Computed values

Nd2Ta2O7Cl2 (C2/m), at 600 K | r2SCAN | frequency below which heat is carried in 100 nm grains (50%) 79 cm-1 | frequency below which heat is carried in 100 nm grains (90%) 356 cm-1
BaCd2P2 (P-3m1), at 300 K | r²SCAN+rVV10 | frequency below which heat is carried in 100 nm grains (50%) 65 cm-1 | frequency below which heat is carried in 100 nm grains (90%) 114 cm-1
Gd2Hf2O5S2 (I4/mmm), at 300 K | r2SCAN | frequency below which heat is carried in 100 nm grains (50%) 73 cm-1 | frequency below which heat is carried in 100 nm grains (90%) 261 cm-1
BaFe2(PO4)2 (P1), at 300 K | r²SCAN+U | frequency below which heat is carried in 100 nm grains (50%) 81 cm-1 | frequency below which heat is carried in 100 nm grains (90%) 279 cm-1